Calculated properties

compound & space group & case & functional & remark & result \\
\hline
triclinic CaAg6F12 & P1, #1 & - & r²SCAN & - & energy above hull 44 meV/atom; cohesive energy 3.29 eV/atom; density 5.28 g/cm³ \\
orthorhombic In4Ga4As3Sb5 & Pmm2, #25 & - & r²SCAN & - & calculated gap between filled and empty levels 0.000 eV \\
rhombohedral LaPaO4 & R-3m, #166 & temperature: 300 & r²SCAN & - & lattice thermal conductivity along c at 300 K by the Boltzmann equation in r2SCAN 9.67 W/(m K) \\
rhombohedral Y4Ag2GaAl & R-3m, #166 & - & r²SCAN & - & shear modulus 34.1 GPa; Young's modulus 88.2 GPa; Poisson ratio 0.29; density 5.84 g/cm³; hydrostatic bulk modulus 71.4 GPa; universal anisotropy index 0.15 \\
rhombohedral ScZnAlO4 & R3m, #160 & uniaxial strain ∥ [0001]: +1.2% & MACE-MPA-0 (machine-learned potential) & - & energy relative to the unstrained cell 1.015 meV/atom; uniaxial stress, positive in tension 2.447 GPa \\
rhombohedral CsRa2Ni2F9 & R3m, #160 & - & r²SCAN+U shifted to the HSE06 gap & - & refractive index at long wavelengths 1.60; electronic permittivity 2.56; refractive index at 589 nm 1.61; birefringence at long wavelengths 0.006; birefringence at 589 nm 0.006; Abbe number 79 \\
trigonal NaInHfF6 & P312, #149 & +1% (10-10) biaxial strain & HSE06+BSE & - & binding energy of the lowest direct exciton 1.216 eV; energy of the lowest bright exciton 4.407 eV; refractive index at 589 nm with excitons 1.746 \\
Ga4SiO8 & C2/m & - & HSE06 & - & calculated band gap 4.60 eV \\
Hg3MnS2F6 & P-3m1 & - & HSE06 & - & sizes of the largest moments within atomic spheres (Mn) 2.54 μB \\
monoclinic NaGaSTe & Cc, #9 & - & HSE06 & - & energy of formation -0.89 eV per atom \\
monoclinic MgZr6Zn2 & C2/m, #12 & - & r²SCAN & - & interband ε2 (3 eV) 17; interband ε2 (5 eV) 7.8 \\
rhombohedral MoB2(10-11) on top of tetragonal InBi(001) & - & - & r²SCAN+rVV10 & - & work of separation 2.10 J/m²; shortest distance across 2.37 Å; contact potential 0.000689 eV \\
BiNpO4(OH)2 & P-1 & - & HSE06 & - & calculated least direct gap 2.45 eV; calculated band gap with spin-orbit coupling 2.04 eV; calculated least direct gap with spin-orbit coupling 2.08 eV \\
monoclinic LaY3S6 & P2_1/m, #11 & - & r²SCAN + SOC & - & undoped conductivity over relaxation time (900 K) 0.00076 ×10¹⁸ per Ω m s \\
Ti4Mn3Cu & P4/mmm & - & r²SCAN & - & magnetisation 0.20 T; spin polarisation at Fermi level -31 % \\
Rb2Ge2SiO7 & P21 & (001) surface & r²SCAN+rVV10 & - & surface ionization energy 3.61 eV \\
orthorhombic BiSb (bismuth antimonide) & Pmma, #51 & - & r²SCAN+rVV10 & - & states at the Fermi level 0.090 per eV per atom \\
tetragonal CsTl2VSe4 & I-42m, #121 & - & r²SCAN & - & r2SCAN gap without the coupling 1.88 eV \\
pyrite-type palladium pernitride & - & negative charge carriers (e⁻) & r²SCAN + SOC & The undoped crystal's own electrons and holes change the coefficient by 10 μV/K or more up to 10²⁰ per cm³ at 300 K, up to 10²¹ at 600 K and up to 10²¹ at 900 K, and the second set's often at heavier doping and lower temperature too. Those values, of which some even have their sign reversed, hang on the gap, and on giving electrons and holes the same relaxation time. r2SCAN usually makes a gap too narrow. HSE06 gives these bands a gap of 0.16 eV & Seebeck coefficient at 600 K (doping 1e+18 per cm³) 9 μV/K; Seebeck coefficient at 600 K (doping 1e+19 per cm³) 6 μV/K; Seebeck coefficient at 600 K (doping 1e+20 per cm³) -22 μV/K; Seebeck coefficient at 600 K (doping 1e+21 per cm³) -73 μV/K \\
monoclinic NaBrO2 (sodium bromite) & P2_1/c, #14 & - & r²SCAN & - & mean electron mass 1.60 electron masses \\
hexagonal Co5Ir & P-62m, #189 & - & r²SCAN + SOC & - & magnetic anisotropy constant 4.48 MJ/m³; magnetic anisotropy energy 0.38 meV per magnetic atom; magnetic anisotropy field 6.8 T; magnetic hardness parameter 1.43; bound on the energy product 544 kJ/m³; spin magnetisation 1.65 T \\
hexagonal BaPtBi & P-6m2, #187 & - & r²SCAN+rVV10 & - & net moment 0.03 μB per atom \\
rhombohedral Sr6Ni5O15 & R32, #155 & - & HSE06 & - & electronic permittivity 4.88; refractive index 2.21; birefringence 0.465; reflectance below the gap 0.142; electronic polarisability 43.4 Å³ per formula unit \\
orthorhombic CaAlGaSe4 & Ama2, #40 & - & rev-vdW-DF2 & - & mean electron mass 0.43 electron masses \\